DFT results

Q: What does DFT (r2SCAN) give for triclinic K4PbO4 [P-1, #2]?
A: The upper limit of the phonon spectrum is 581 cm-1, the frequency of the highest longitudinal optical (LO) mode at the Γ point is 581 cm-1, the ⟨ω_ph⟩ is 209 cm-1, the Debye temperature θ_D from the average phonon frequency is 400 K, the largest phonon band gap is 178 cm-1 and the ZPE is 38.8 meV/atom.

Q: What does r²SCAN+rVV10 give for tetragonal Ba2HfS4 [I4/mmm, #139]?
A: The upper limit of the phonon spectrum is 474 cm-1, the frequency of the highest longitudinal optical (LO) mode at the Γ point is 427 cm-1, the ⟨ω_ph⟩ is 157 cm-1, the Debye temperature θ_D from the average phonon frequency is 302 K, the largest phonon band gap is 38 cm-1 and the ZPE is 29.2 meV/atom.

Q: What does r²SCAN+U give for triclinic CrP4O12 [P-1, #2] (remark: may be too low, without LO-TO splitting)?
A: The upper limit of the phonon spectrum is 1295 cm-1.

Task: estimate the DFT (r2SCAN) result for orthorhombic CaAgF3 [Pnma, #62].
Answer: upper limit of the phonon spectrum 477 cm-1, frequency of the highest longitudinal optical (LO) mode at the Γ point 477 cm-1, ⟨ω_ph⟩ 200 cm-1, Debye temperature θ_D from the average phonon frequency 384 K, largest phonon band gap 0 cm-1 and ZPE 37.2 meV/atom

Task: estimate the DFT (r2SCAN) result for orthorhombic SrAg2 [Imma, #74].
Answer: upper limit of the phonon spectrum 143 cm-1, ⟨ω_ph⟩ 90 cm-1, Debye temperature θ_D from the average phonon frequency 173 K, largest phonon band gap 0 cm-1, ZPE 16.8 meV/atom and c_v at 298 K 0.242 kJ/(kg K)

Task: estimate the r²SCAN+rVV10 result for tetragonal AgIn5Se4S4 [P-42m, #111].
Answer: upper limit of the phonon spectrum 325 cm-1, frequency of the highest longitudinal optical (LO) mode at the Γ point 325 cm-1, ⟨ω_ph⟩ 160 cm-1, Debye temperature θ_D from the average phonon frequency 306 K, largest phonon band gap 36 cm-1 and ZPE 29.7 meV/atom

Task: estimate the DFT (r2SCAN) result for tetragonal SrGaAlS4 [P4/nbm, #125].
Answer: upper limit of the phonon spectrum 511 cm-1, frequency of the highest longitudinal optical (LO) mode at the Γ point 511 cm-1, ⟨ω_ph⟩ 230 cm-1, Debye temperature θ_D from the average phonon frequency 442 K, largest phonon band gap 46 cm-1 and ZPE 42.9 meV/atom

Q: What does r²SCAN+rVV10 give for In2Se3 [Imm2]?
A: The upper limit of the phonon spectrum is 255 cm-1, the frequency of the highest longitudinal optical (LO) mode at the Γ point is 255 cm-1, the ⟨ω_ph⟩ is 133 cm-1, the Debye temperature θ_D from the average phonon frequency is 255 K, the largest phonon band gap is 41 cm-1 and the ZPE is 24.7 meV/atom.

Q: What does r²SCAN+U give for tetragonal AlVAsO6 [P42nm, #102]?
A: The upper limit of the phonon spectrum is 844 cm-1, the ⟨ω_ph⟩ is 463 cm-1, the Debye temperature θ_D from the average phonon frequency is 888 K, the largest phonon band gap is 0 cm-1, the ZPE is 86.1 meV/atom and the c_v at 298 K is 0.601 kJ/(kg K).

Task: estimate the DFT (r2SCAN) result for rhombohedral In3SnO6 [R-3, #148] (remark: may be too low, without LO-TO splitting).
Answer: upper limit of the phonon spectrum 587 cm-1

Q: What does DFT (r2SCAN) give for orthorhombic TlSrVO4 [P212121, #19]?
A: The upper limit of the phonon spectrum is 893 cm-1, the frequency of the highest longitudinal optical (LO) mode at the Γ point is 893 cm-1, the ⟨ω_ph⟩ is 307 cm-1, the Debye temperature θ_D from the average phonon frequency is 588 K, the largest phonon band gap is 367 cm-1 and the ZPE is 57.0 meV/atom.

Task: estimate the DFT (r2SCAN) result for trigonal CaIr2O6 [P-31m, #162].
Answer: upper limit of the phonon spectrum 683 cm-1, ⟨ω_ph⟩ 371 cm-1, Debye temperature θ_D from the average phonon frequency 711 K, largest phonon band gap 70 cm-1, ZPE 68.9 meV/atom and c_v at 298 K 0.323 kJ/(kg K)

Q: What does DFT (r2SCAN) give for hexagonal yttrium heptatantalate (YTa7O19) [P-6c2, #188]?
A: The upper limit of the phonon spectrum is 991 cm-1, the ⟨ω_ph⟩ is 377 cm-1, the Debye temperature θ_D from the average phonon frequency is 724 K, the largest phonon band gap is 31 cm-1, the ZPE is 70.2 meV/atom and the c_v at 298 K is 0.303 kJ/(kg K).

Q: What does DFT (r2SCAN) give for monoclinic BaSn2O3 [C2, #5]?
A: The upper limit of the phonon spectrum is 695 cm-1, the frequency of the highest longitudinal optical (LO) mode at the Γ point is 695 cm-1, the ⟨ω_ph⟩ is 245 cm-1, the Debye temperature θ_D from the average phonon frequency is 470 K, the largest phonon band gap is 63 cm-1 and the ZPE is 45.6 meV/atom.